Computed values

Formula	Symmetry	Method	Result
Ca3Cu3ZnAl	Cmc21	r2SCAN	volume of the unit cell (Z = 4) 665.6 Å³; volume per atom 20.80 Å³
AuGeSe3	C2/m	r2SCAN+rVV10	volume of the unit cell (160 atoms) 4072 Å³
TiSiO₄	F-43m	MACE-MPA-0 (machine-learned potential)	volume of the unit cell (24 atoms) 501.0 Å³
PbGd₂Se₄	Fd-3m	r2SCAN	volume of the unit cell 1817 Å³; number of atoms in the cell 56; volume per atom 32.44 Å³
ThGe	Fm-3m	r2SCAN	volume of the unit cell (8 atoms) 226.2 Å³
CaLa₂Te₄	Cmcm	r2SCAN+rVV10	volume of the unit cell 1032 Å³; number of formula units Z 4; volume per atom 36.86 Å³
MgHg₄Te₅	I-4m2	BLYP+D3(BJ)	volume of the unit cell 676.1 Å³; number of formula units Z 2; volume per atom 33.81 Å³
Na₂WO₄	Fd-3m	LAK	volume of the unit cell (Z = 8) 742.6 Å³
ordered CdSe₀.₇₅S₀.₂₅	P-43m	PBEsol	volume of the unit cell 218.7 Å³; number of atoms in the cell 8; volume per atom 27.34 Å³
LiMnO₂	I4₁/a	r2SCAN+U	volume of the unit cell 294.1 Å³; number of formula units Z 8; volume per atom 9.190 Å³
ordered Cs₀.₂₅Li₀.₇₅Br	Pm-3m	AM05	volume of the unit cell (8 atoms) 257.8 Å³; volume per atom 32.22 Å³
Mg₅LaY₂	I4/mmm	PET-OMAD-S (machine-learned potential)	volume of the unit cell (16 atoms) 421.6 Å³; volume per atom 26.35 Å³